Computed values

crystal  symmetry  system  method  remark  result
crystalline Ir3Pt/a-HfO2, interfacial oxygen 4.5 nm⁻²  -  -  r²SCAN  a learned potential made the glass  work function of the parted electrode 6.346 eV; unrelaxed work of separation 1.843 J/m²
K4AgAuP2  C2/m  -  r²SCAN+rVV10  -  nearest neighbours (Au–P) 2.41 Å; nearest neighbours (Ag–P) 2.44 Å; nearest neighbours (K–P) 3.30 Å
Na2Ni3O6  C2/m  temperature: 300, mass of: Na, mass: 7.0  Boltzmann equation in r²SCAN+U, with Na's mass set to 7  without scattering by spins  mean lattice thermal conductivity at 300 K by the Boltzmann equation in r2SCAN+U, with one element's mass changed 19.37 W/(m K); lattice thermal conductivity in its best direction at 300 K by the Boltzmann equation in r2SCAN+U, with one element's mass changed 28.82 W/(m K); lattice thermal conductivity in its worst direction at 300 K by the Boltzmann equation in r2SCAN+U, with one element's mass changed 4.52 W/(m K); ratio of the best direction's lattice thermal conductivity to the worst's at 300 K by the Boltzmann equation in r2SCAN+U, with one element's mass changed 6.37; mean lattice thermal conductivity with one isotope of each element at 300 K by the Boltzmann equation in r2SCAN+U, with one element's mass changed 19.85 W/(m K); lattice thermal conductivity along a at 300 K by the Boltzmann equation in r2SCAN+U, with one element's mass changed 28.82 W/(m K)
Ba3Pt2As4  C2/m  -  r²SCAN+rVV10  -  plasma frequency 2.25 eV; rms Fermi velocity 3.63 ×10⁵ m/s; resistivity times mean free path 39.5 ×10⁻¹⁶ Ω m²; lowest plasma frequency 1.25 eV; highest plasma frequency 2.90 eV; resistivity times mean free path along best axis 26.0 ×10⁻¹⁶ Ω m²
CaMg2As2  P-3m1  -  r²SCAN  -  electronic permittivity 7.67; ionic permittivity 6.33; refractive index 2.77; birefringence 0.062; reflectance below the gap 0.220; electronic polarisability 19.2 Å³ per formula unit
Ba4O3  P-43m  S_O defect, in the growth that favours it most  r²SCAN+rVV10 with HSE06 band edges  -  formation energy with Fermi level at valence band top (charge -2) 2.53 eV
Ta2W5  R-3m  -  r²SCAN  -  volume 16 Å³/atom
CdHgZn6Te8  Cm  -3% uniaxial strain along [010]  PBEsol  -  mean electron effective mass 0.06 m_e
PtAu2Cu4  I4/mmm  neutral Cu-on-Au antisite, 28-atom cell  r²SCAN  -  density of states within about 0.4 eV of the Fermi level 0.319 states/eV per atom
Cs3CoBr5  I4/mcm  -  HSE06  -  calculated least direct gap 4.08 eV
NbNi5Zn4  P4/mmm  -  r²SCAN  -  elastic constant (C11) 257 GPa; elastic constant (C12) 118 GPa; elastic constant (C13) 161 GPa; elastic constant (C33) 201 GPa; elastic constant (C44) 124 GPa; elastic constant (C66) 73.8 GPa
Ca3Ga2Ge4  C2/m  -  r²SCAN  -  formation energy -0.5 eV/atom
I4/mcm Hf2Si(101) on Fd-3m HfMo2(100)  -  -  r²SCAN+rVV10  -  work of separation 4.43 J/m²; shortest distance across 2.51 Å; contact potential -0.225 eV
MgSO4  Cmcm  Sc on Mg's site, in the growth that favours it most  r²SCAN with HSE06 band edges  -  formation energy with Fermi level at valence band top (charge +1) -2.46 eV; formation energy with Fermi level at valence band top (charge 0) 2.93 eV; formation energy with Fermi level at valence band top (charge -1) 8.11 eV; formation energy with Fermi level at valence band top (charge -2) 16.04 eV; formation energy with Fermi level at valence band top (charge -3) 22.47 eV
MgZrPt2Sb2  I-42d  -  r²SCAN  -  bulk over shear modulus 2.14; longitudinal sound speed 4.52 km/s; transverse sound speed 2.42 km/s; mean sound speed 2.70 km/s; Debye temperature 290 K; minimum lattice thermal conductivity 0.68 W/(m K)
Nd28C2O41  P-1  neutral V_Nd defect, Nd-rich  r²SCAN  -  formation energy 7.0 eV
Ba4Nb3O10  I4/mmm  -  r²SCAN  -  resistivity times mean free path along worst axis 63.3 ×10⁻¹⁶ Ω m²
Pb3SnBr8  R-3m  -  r²SCAN with spin–orbit coupling  -  valence spin splitting 0.00 meV; valence spin splitting coefficient α 0.00 eV Å; conduction spin splitting 0.00 meV; conduction spin splitting coefficient α 0.00 eV Å
TlNdP2S7  P21/c  -  HSE06  4f levels left out  calculated band gap 3.4 eV
La4SiBiTe2  P2/m  -  r²SCAN+rVV10  -  permittivity at 633 nm (ε1) 7.4; permittivity at 633 nm (ε2) 7.0
Pd5Se4  P2_1/c  -  LDA  -  calculated band gap 0.0 eV
LaIrAl2  Cmcm  (001) surface, 7.3 Å film  r²SCAN  -  density of states within about 0.2 eV of the Fermi level 0.593 states/eV per atom
Zr6NiGa2  P-62m  at 6 GPa  PBEsol  -  lowest optical phonon at the zone centre (negative if imaginary) 108.8 cm⁻¹
Ti3ZnGa3Ge2  P-62m  on the lattice of Sc3ZnGa3Ge2  LDA  -  density of states within about 0.2 eV of the Fermi level 0.843 states/eV per atom